Q: What does MACE-MPA-0 (machine-learned potential) give for Ir1 La6 Te2 (P-62m)?
A: The unit-cell volume (9 atoms) is 272.9 Å³.

Task: estimate the DFT (PBEsol) result for Fe2Co5Zn (I4/mmm).
Answer: unit-cell volume 175.6 Å³ and number of atoms in the cell 16

Task: estimate the DFT (PBEsol) result for La6 Mo1 O12 (R-3).
Answer: unit-cell volume (hexagonal axes) 890.6 Å³ and number of formula units Z 3

Task: estimate the r²SCAN+rVV10 result for Ni1 Pt2 Ta1 (I4/mmm).
Answer: cell volume (Z = 2) 115.4 Å³ and volume per atom 14.43 Å³

Task: estimate the DFT (r2SCAN) result for VMoFe2 (P4/mmm).
Answer: volume of the conventional unit cell 48.57 Å³ and number of formula units Z 1

Task: estimate the MS-PBEl result for Eu1 O2 Rb1 (R-3m).
Answer: unit cell volume (hexagonal axes, Z = 3) 221.9 Å³

Task: estimate the DFT (r2SCAN) result for Au1 Mn1 Pd1 (I4mm).
Answer: cell volume V 95.22 Å³ and number of formula units Z 2

Task: estimate the DFT (PBEsol) result for S2 Se1 Sn3 (P-3m1).
Answer: cell volume V 147.2 Å³, number of atoms in the cell 6 and volume per atom 24.53 Å³

Task: estimate the MACE-MPA-0 (machine-learned potential) result for BaCaTi2O6 (P4/mmm).
Answer: volume of the conventional unit cell 124.3 Å³ and number of atoms in the cell 10

Task: estimate the hybrid DFT (HSE06) result for Cu1 Ir2 Ni1 (I-4m2).
Answer: unit cell volume 100.7 Å³ and number of atoms in the cell 8

Task: estimate the DFT (r2SCAN) result for Al4 As7 Ga2 Li1 Sn1 (P3m1).
Answer: cell volume V 345.5 Å³ and number of formula units Z 1

Q: What does SevenNet-0 (machine-learned potential) give for Co3 Cu2 Ni3 (P4mm)?
A: The unit-cell volume (8 atoms) is 89.02 Å³.

Q: What does DFT (PBEsol) give for double perovskite Sr2YSbO6?
A: The unit cell volume (20 atoms) is 278.3 Å³.

Q: What does r²SCAN+rVV10 give for Cd1 N4 Sn2 Zn1 (I-4)?
A: The conventional cell volume is 230.1 Å³ and the number of formula units Z is 2.

Q: What does DFT (LDA) give for Sb2S3 (R-3m)?
A: The volume of the unit cell (hexagonal axes) is 341.1 Å³ and the number of atoms in the cell is 15.

Q: What does r²SCAN+rVV10 give for Ba6Si2OS (R-3)?
A: The unit cell volume (hexagonal axes, Z = 3) is 1034 Å³ and the volume per atom is 34.45 Å³.